Si3B4O12 in #5, (100) surface plane / r²SCAN+rVV10 / surface energy 0.57 J/m²
SnPd4Sb3 in #44 / r²SCAN / states at the Fermi level 0.36 per eV per atom
hafnium-silicon-oxygen glass (16.7 at.% Hf, 16.7 at.% Si and 66.7 at.% O), C at an interstitial site, averaged over sites / HSE (remark: this method missed its lab check; a learned potential made the glass) / vertical level above valence band (charge 0 to +1) 1.10 eV / vertical level below conduction band (charge 0 to +1) 4.84 eV / vertical level above valence band (charge -1 to 0) 1.79 eV / vertical level below conduction band (charge -1 to 0) 4.15 eV / vertical level above valence band (charge -1 to -2) 5.61 eV / vertical level below conduction band (charge -1 to -2) 0.33 eV
Al2ZrSc9 in #123, Cd incorporated on the Al sublattice, on 1 of 4 sublattice sites / BEEF-vdW / density of states within about 0.4 eV of the Fermi level 1.364 states/eV per atom
amorphous Zr46Hf37Al17 oxide / r²SCAN with HSE06's shift (remark: a learned potential made the glass) / calculated Tauc gap 5.362 eV / refractive index at 633 nm 2.084
PdBaTeO6 in #149 / r²SCAN / field gradient Vzz (Ba) -16.8 ×10²¹ V/m² / field gradient's asymmetry (Ba) 0.00 / quadrupole coupling size (Ba) 95.7 MHz / highest NQR line (Ba) 47.8 MHz / field gradient Vzz (Te) 4.98 ×10²¹ V/m² / field gradient's asymmetry (Te) 0.00
Zn3Ga8 in Pm-3m / r²SCAN / colour CIELAB (L*) 93 / colour CIELAB (a*) 0.00 / colour CIELAB (b*) 0.00 / colour CIELAB (C*) 0.00
Mn3OF5 in Cmmm / r²SCAN+U / states at the Fermi level 0.056 per eV per atom